DFT results

Sc2Co2Ge (C2/c) was studied in DFT (r2SCAN), where its highest spin moment in any atom-centred sphere equals 1.01 Bohr magnetons, its average spin splitting in the highest 1 eV of occupied states equals 0.111 eV, its splitting between spin-up and spin-down bands averaged over the bottom 1 eV of empty states equals 0.094 eV, its max. current spin polarization P_max equals 14 % and its stabilization energy of the best altermagnetic state over the best competing magnetic state equals 7.9 meV per magnetic atom.
Within DFT (r2SCAN), Ba2In3GaAl4 (P-4m2) is found to have a real part of the dielectric function at 633 nm of 3.1 and an imaginary relative permittivity (2nk) at 633 nm of 29.
Within DFT (r2SCAN), YAl2Si2 (P-3m1) is found to have an elastic constant C11 of 139 GPa, an elastic constant C12 of 52.1 GPa, an elastic constant C13 of 56.4 GPa, an elastic constant C33 of 140 GPa, an elastic constant C44 of 58.2 GPa and an elastic constant C14 of 16.2 GPa.
Within DFT (r2SCAN), Fr2NiH4 (I4/mmm) (under 1.5 GPa pressure) is found to have a median photon energy of the optical transitions of 7.397 eV.
Mn8O10Cl3 (P1) was studied in r2SCAN+U, where its highest spin moment in any atom-centred sphere equals 4.53 Bohr magnetons.
a Sn5Se7(101) slab (C2/m) was studied in r2SCAN+rVV10, where its work function φ equals 5.0 eV.
KHf2N3 (P-3m1) was studied in evGW0@PBEsol, where its calculated E_g^dir equals 3.510 eV.
Ag5SeF2 (Cm) was studied in DFT (r2SCAN), where its real part of the dielectric function at 633 nm equals 6.1 and its imaginary relative permittivity (2nk) at 633 nm equals 12.
Within DFT (r2SCAN), C10H11BrO3 (Cc) is found to have a bandgap (r2SCAN, SOC not included) of 3.91 eV.
ordered Zr0.5Ti0.5S2 (P2/m) ((100) biaxial strain, ε = -3%) was studied in rev-vdW-DF2, where its elastic strain energy equals 20.47 meV atom⁻¹ and its mean in-plane stress (negative in compression) equals -5.379 GPa.
Within DFT-PBEsol, ordered Sn0.5Si0.5O2 (Cmmm) (under 15 GPa pressure) (remark: without LO-TO splitting) is found to have a highest optical phonon frequency at Γ of 901 cm-1.
TaTiSi (P4/nbm) ((2+2) SL) was studied in HSE03, where its N(E) within ~0.4 eV of E_F equals 0.464 states/eV per atom.